Simulation summary

Within HSE06, Sr3OTe2 in P-3m1 is found to have a unit cell volume (6 atoms) of 178.0 Å³.